First-principles data

IrOsB2 in P-6m2, No. 187
functional: r2SCAN meta-GGA
conventional cell volume (8 atoms): 84.00 Å³

Ti3RePd2 in P4/mmm
functional: HISS
conventional cell volume: 92.69 Å³
number of formula units Z: 1
volume per atom: 15.45 Å³

Al3P2As in Imm2, No. 44
functional: PET-OMAD-S+D3(BJ) (machine-learned potential)
conventional cell volume: 248.1 Å³
number of formula units Z: 2

BiZnAgO4 in I-4, No. 82
functional: r2SCAN meta-GGA
conventional cell volume: 229.2 Å³
number of formula units Z: 2
volume per atom: 16.37 Å³